We ran r2SCAN meta-GGA on LaScPt2Zn2 in P-3m1 and found that its convex hull distance ΔE_hull is 35 meV/atom, its crystal binding energy relative to isolated atoms is 4.67 eV atom⁻¹, its N(EF) is 0.84 per eV per atom, its Sommerfeld constant without mass enhancement is 11.82 mJ/(mol K²), its mass density is 9.91 g/cc and its energy of formation including the spin-orbit interaction is -0.946 eV atom⁻¹.
When monoclinic Ni7Cu3 in C2/m, #12 is calculated with r2SCAN meta-GGA, the convex hull distance ΔE_hull is 55 meV/atom, the crystal binding energy relative to isolated atoms is 4.37 eV atom⁻¹, the N(EF) is 0.78 per eV per atom, the Sommerfeld constant without mass enhancement is 18.4 mJ/(mol K²) and the mass density is 9.30 g/cc.